Computed values

Crystal  Symmetry  Theory  Result  experimental value
C7H7BO3  C2/c, No. 15  r2SCAN+rVV10  energy above hull (E_hull) 212 meV atom⁻¹; cohesive energy of the solid 5.23 eV atom⁻¹; density 1.48 g/cm^3  -
Rb2CrBrCl3  Aea2, No. 41  r2SCAN+U+rVV10  energy above hull (E_hull) 2 meV atom⁻¹; density 3.29 g/cm^3  Rb2CrBrCl3 (phase not stated): density 3.26 g/cm³
K2BaCdBi2  Pmc21  r2SCAN+rVV10  energy above hull (E_hull) 0.0 meV atom⁻¹; cohesive energy of the solid 2.46 eV atom⁻¹; density 5.59 g/cm^3; energy of formation including the spin-orbit interaction -0.704 eV atom⁻¹  -
PbGa2O5  Cmcm, No. 63  DFT-r2SCAN  energy above hull (E_hull) 92 meV atom⁻¹; cohesive energy of the solid 4.41 eV atom⁻¹; density 7.10 g/cm^3; energy of formation including the spin-orbit interaction -1.544 eV atom⁻¹  -
high carnegieite (NaAlSiO4)  -  DFT-r2SCAN  energy above hull (E_hull) 18 meV atom⁻¹; cohesive energy of the solid 5.91 eV atom⁻¹; density 2.39 g/cm^3  NaAlSiO4 (nepheline, P63): density 2.6 g/cm³ (specific gravity of mineral)
BeZnSi2P4  I-4, No. 82  DFT-r2SCAN  energy above hull (E_hull) 10 meV atom⁻¹; cohesive energy of the solid 3.94 eV atom⁻¹; density 2.97 g/cm^3  -
NaBrF6  R-3, No. 148  DFT-r2SCAN  energy above hull (E_hull) 0.0 meV atom⁻¹; cohesive energy of the solid 2.46 eV atom⁻¹; density 3.11 g/cm^3  -
AgInNpS4  Imma, No. 74  DFT-r2SCAN  energy above hull (E_hull) 37 meV atom⁻¹; cohesive energy of the solid 4.17 eV atom⁻¹; density 5.75 g/cm^3; energy of formation including the spin-orbit interaction -1.095 eV atom⁻¹  -
RbLaMnWO6  P21  r2SCAN+U  energy above hull (E_hull) 0.0 meV atom⁻¹; density 6.96 g/cm^3  -
BaAgNbSe4  P2_1/m, No. 11  r2SCAN+rVV10  energy above hull (E_hull) 70 meV atom⁻¹; cohesive energy of the solid 4.38 eV atom⁻¹; density 5.42 g/cm^3  -
MnFe7(PO4)8  Pm, No. 6  r2SCAN+U  energy above hull (E_hull) 5 meV atom⁻¹; density 3.64 g/cm^3  -
K2UI5  Pnma, No. 62  r2SCAN+U  energy above hull (E_hull) 0.0 meV atom⁻¹; density 4.78 g/cm^3  -
Ca2TaMoO6  P2_1/m, No. 11  r2SCAN+U  energy above hull (E_hull) 0.0 meV atom⁻¹; density 6.14 g/cm^3; energy of formation including the spin-orbit interaction -3.075 eV atom⁻¹  -
MnSbSe2Cl  C2/m, No. 12  r2SCAN+rVV10  energy above hull (E_hull) 10 meV atom⁻¹; cohesive energy of the solid 3.42 eV atom⁻¹; density 4.99 g/cm^3; energy of formation including the spin-orbit interaction -0.817 eV atom⁻¹  -
MgZnPdO4  Imma, No. 74  DFT-r2SCAN  energy above hull (E_hull) 0.0 meV atom⁻¹; cohesive energy of the solid 4.25 eV atom⁻¹; density 5.71 g/cm^3  -
K2CdBe2S4  C2/m  DFT-r2SCAN  energy above hull (E_hull) 45 meV atom⁻¹; cohesive energy of the solid 3.64 eV atom⁻¹; density 2.97 g/cm^3  -
Cs2PtSb2  Cmcm, No. 63  r2SCAN+rVV10  energy above hull (E_hull) 0.0 meV atom⁻¹; cohesive energy of the solid 3.26 eV atom⁻¹; density 6.10 g/cm^3; energy of formation including the spin-orbit interaction -0.592 eV atom⁻¹  -
SrMgBiI  R-3m, No. 166  r2SCAN+rVV10  energy above hull (E_hull) 9 meV atom⁻¹; cohesive energy of the solid 3.13 eV atom⁻¹; density 5.05 g/cm^3; energy of formation including the spin-orbit interaction -1.167 eV atom⁻¹  -
Sr6AsP2I3  C2/m, No. 12  r2SCAN+rVV10  energy above hull (E_hull) 0.0 meV atom⁻¹; cohesive energy of the solid 3.87 eV atom⁻¹; density 4.18 g/cm^3; energy of formation including the spin-orbit interaction -1.682 eV atom⁻¹  -
BeCdSn2As4  I-42m, No. 121  r2SCAN+rVV10  energy above hull (E_hull) 10 meV atom⁻¹; cohesive energy of the solid 3.26 eV atom⁻¹; density 5.53 g/cm^3; energy of formation including the spin-orbit interaction -0.206 eV atom⁻¹  -
C14H13ClCuN2O6  P-1, No. 2  r2SCAN+rVV10  energy above hull (E_hull) 214 meV atom⁻¹; cohesive energy of the solid 5.00 eV atom⁻¹; density 1.89 g/cm^3  -
AgTiO(AsO4)  C2/c  DFT-r2SCAN  energy above hull (E_hull) 4 meV atom⁻¹; cohesive energy of the solid 4.96 eV atom⁻¹; density 5.23 g/cm^3  -
Pu(IO3)4  P4_2/n, No. 86  r2SCAN+rVV10  energy above hull (E_hull) 0.0 meV atom⁻¹; cohesive energy of the solid 3.48 eV atom⁻¹; density 6.24 g/cm^3; energy of formation including the spin-orbit interaction -0.905 eV atom⁻¹  -
BaCu2GeS4  P3_121, No. 152  DFT-r2SCAN  energy above hull (E_hull) 0.0 meV atom⁻¹; cohesive energy of the solid 4.16 eV atom⁻¹; density 4.47 g/cm^3  BaCu2GeS4 (trigonal): density 4.32 g/cm³ (directly measured, not X-ray)
Y6RuI10  P-1  r2SCAN+rVV10  energy above hull (E_hull) 0.0 meV atom⁻¹; cohesive energy of the solid 4.18 eV atom⁻¹; density 5.05 g/cm^3; energy of formation including the spin-orbit interaction -1.382 eV atom⁻¹  -
CuAs2O6  C2/c, No. 15  r2SCAN+U  energy above hull (E_hull) 30 meV atom⁻¹; density 4.48 g/cm^3  -
RbCd3Br7  C2/m  r2SCAN+rVV10  energy above hull (E_hull) 69 meV atom⁻¹; cohesive energy of the solid 2.55 eV atom⁻¹; density 4.94 g/cm^3  -
CsRbSnTeSe2  C2/m, No. 12  r2SCAN+rVV10  energy above hull (E_hull) 19 meV atom⁻¹; cohesive energy of the solid 3.16 eV atom⁻¹; density 4.24 g/cm^3; energy of formation including the spin-orbit interaction -0.996 eV atom⁻¹  -
NaSb(CO3)(SO4)  P2_1, No. 4  DFT-r2SCAN  energy above hull (E_hull) 54 meV atom⁻¹; cohesive energy of the solid 4.63 eV atom⁻¹; density 2.76 g/cm^3; energy of formation including the spin-orbit interaction -1.527 eV atom⁻¹  -
C9H6N2O5  P-1, No. 2  r2SCAN+rVV10  energy above hull (E_hull) 219 meV atom⁻¹; cohesive energy of the solid 5.32 eV atom⁻¹; density 1.74 g/cm^3  -
Na2SrMnCl6  R3, No. 146  r2SCAN+U+rVV10  energy above hull (E_hull) 46 meV atom⁻¹; density 2.63 g/cm^3  -
Ba8As3PBr4  R-3m, No. 166  r2SCAN+rVV10  energy above hull (E_hull) 1 meV atom⁻¹; cohesive energy of the solid 4.16 eV atom⁻¹; density 4.60 g/cm^3  -